Calculated properties

Crystal, Space group, Functional, Shortest Ni–Se distance [Å], Shortest Ru–Se distance [Å]
Ni2RuSe4, P-1, r2SCAN meta-GGA, 2.34, 2.48